Computed values

Crystal	Space group	Method	Main peak of electron energy loss by TDDFT [eV]
MgBeSiS4	I-4, No. 82	time-dependent r2SCAN	19.5